First-principles data

[r²SCAN] Y3Fe7Co2 (R-3m): magnetic moment per atom = 1.52 Bohr magnetons per atom
[r²SCAN] KCo2Se2 (No. 139): magnetic moment per atom = 0.00 Bohr magnetons per atom
[r²SCAN] Rb4Pa3UO12 (Im-3m): magnetic moment per atom = 0.05 Bohr magnetons per atom
[r2SCAN+rVV10] TaV2S6 (No. 2): magnetic moment per atom = 0.32 Bohr magnetons per atom
[r2SCAN+U] Al4V2O9 (No. 165): magnetic moment per atom = 0.00 Bohr magnetons per atom
[r²SCAN] Ca2MgTeO6 (No. 12): magnetic moment per atom = 0.00 Bohr magnetons per atom
[SOGGA] Mn2AlSi (I4/mmm), (100) surface, 5.6 Å film: magnetic moment per atom = 1.45 Bohr magnetons per atom
[HSE] Y3Cr5O12 (Ia-3d): magnetic moment per atom = 0.75 Bohr magnetons per atom
[GGA-PBEsol] Nd2MnReSn2 (No. 115), at 3 GPa (remark: doubtful): magnetic moment per atom = 0.70 Bohr magnetons per atom
[r²SCAN] MgSi4N6 (P21/m): magnetic moment per atom = 0.00 Bohr magnetons per atom
[r²SCAN] lanthanum trialuminide (No. 221): magnetic moment per atom = 0.00 Bohr magnetons per atom
[r2SCAN+U] Ni(O2)F (No. 20): magnetic moment per atom = 0.25 Bohr magnetons per atom
[r2SCAN+rVV10] Bi2As (No. 12): magnetic moment per atom = 0.00 Bohr magnetons per atom
[HSE] corundum-type Ti2O3 (R-3c) (remark: in its own antiferromagnetic order): magnetic moment per atom = 0.00 Bohr magnetons per atom
[r²SCAN] CdZn4O5 (No. 139): magnetic moment per atom = 0.00 Bohr magnetons per atom
[r²SCAN] V14FeRu (No. 123): magnetic moment per atom = 0.03 Bohr magnetons per atom
[r²SCAN] Cs2Co2Si2O7 (No. 34): magnetic moment per atom = 0.00 Bohr magnetons per atom
[r²SCAN] Ag2ZrTe3 (C2/m): magnetic moment per atom = 0.00 Bohr magnetons per atom
[r2SCAN+U] CrTi3Sn2(PO4)6 (No. 146): magnetic moment per atom = 0.11 Bohr magnetons per atom
[r2SCAN+rVV10] Ba2UNpS6 (No. 14): magnetic moment per atom = 0.50 Bohr magnetons per atom
[r²SCAN] TiMnH (Pmma): magnetic moment per atom = 0.00 Bohr magnetons per atom
[r2SCAN+U] Mg3ZnV8O16 (No. 5): magnetic moment per atom = 0.00 Bohr magnetons per atom
[r²SCAN] Zr5ReOs4 (No. 12): magnetic moment per atom = 0.00 Bohr magnetons per atom
[r²SCAN] Mn3IrSi (No. 198): magnetic moment per atom = 0.68 Bohr magnetons per atom
[r2SCAN+SOC] vanadium(IV) oxide (No. 58), on the lattice of MnO2: magnetic moment per atom = 0.33 Bohr magnetons per atom
[r²SCAN] Gd2Mg2O5 (Cmcm): magnetic moment per atom = 0.00 Bohr magnetons per atom
[r²SCAN] Rb4Ag3F10 (I4/mmm): magnetic moment per atom = 0.04 Bohr magnetons per atom
[r2SCAN+rVV10] Tl3Cr2PuTe6 (No. 12): magnetic moment per atom = 0.92 Bohr magnetons per atom
[BEEF-vdW] BaMn2Bi2 (No. 139), at 2 GPa: magnetic moment per atom = 0.00 Bohr magnetons per atom
[r²SCAN] La2Fe2S5 (Cmc21): magnetic moment per atom = 0.00 Bohr magnetons per atom
[GGA-PBEsol] RuF2Cl2 (Cmmm), on the lattice of RuF2Br2: magnetic moment per atom = 0.40 Bohr magnetons per atom
[r2SCAN+rVV10] Rb5NpO5 (No. 12): magnetic moment per atom = 0.00 Bohr magnetons per atom